Sc5CO5 (C2/m)
functional: r2SCAN
phonon-limited resistivity at 300 K along the most conductive direction (r2SCAN): 18.62 μΩ-cm

PaB4 (P4/mbm)
functional: r2SCAN
phonon-limited resistivity at 300 K along the most conductive direction (r2SCAN): 17.40 μΩ-cm
ratio of the largest to the smallest principal resistivity calculated with r2SCAN: 1.28
phonon-limited electrical resistivity at 77 K from the Ziman formula: 1.68 μΩ-cm
phonon-limited (1/ρ)(dρ/dT) at T = 300 K from r2SCAN: 0.499 % per K
Drude momentum relaxation time at T = 300 K calculated with r²SCAN: 25.2 fs
Drude plasma frequency calculated with r2SCAN: 3.09 eV

Hf2ZrC3 (P-3m1)
functional: r2SCAN
phonon-limited resistivity at 300 K along the most conductive direction (r2SCAN): 14.41 μΩ-cm
ratio of the largest to the smallest principal resistivity calculated with r2SCAN: 1.01
ρ_ph(77 K) from Ziman's formula with r2SCAN: 0.95 μΩ-cm
phonon-limited (1/ρ)(dρ/dT) at T = 300 K from r2SCAN: 0.509 % per K
Drude momentum relaxation time at T = 300 K calculated with r²SCAN: 27.2 fs
Drude plasma frequency calculated with r2SCAN: 3.52 eV

Li2PdAs (F-43m)
functional: r2SCAN
phonon-limited resistivity at 300 K along the most conductive direction (r2SCAN): 27.11 μΩ-cm
ratio of the largest to the smallest principal resistivity calculated with r2SCAN: 1.00
ρ_ph(77 K) from Ziman's formula with r2SCAN: 5.37 μΩ-cm
phonon-limited (1/ρ)(dρ/dT) at T = 300 K from r2SCAN: 0.353 % per K
Drude momentum relaxation time at T = 300 K calculated with r²SCAN: 5.3 fs
Drude plasma frequency calculated with r2SCAN: 5.85 eV